Formula & Space group & Functional & Absorption cross section per unit volume of a small sphere in water from 400 to 700 nm [μm²/μm³] & Absorption cross section per unit volume of a small sphere in water from 700 to 1350 nm [μm²/μm³] \\
\hline
NiZnSn & P4/nmm & DFT-r2SCAN & 14 & 7.1 \\
La$_{8}$As$_{3}$Se$_{4}$S & R$\bar{3}$m & r2SCAN+rVV10 & 10 & 27 \\
Zr$_{3}$Rh$_{5}$Si$_{2}$ & P4/mbm & DFT-r2SCAN & 11 & 5.7 \\
CaMgAu$_{2}$Al & I$\bar{4}$m2 & DFT-r2SCAN & 26 & 3.4 \\
MnSnS2 & R-3m & DFT-r2SCAN & 25 & 8.3 \\
ScRh2Ga3 & Cmcm & DFT-r2SCAN & 17 & 5.2 \\
CaFe$_{2}$Al$_{2}$B & P4/mmm & DFT-r2SCAN & 18 & 6.9 \\
Sc$_{2}$Ir$_{5}$GaB$_{2}$ & P4/mbm & DFT-r2SCAN & 9.8 & 4.0 \\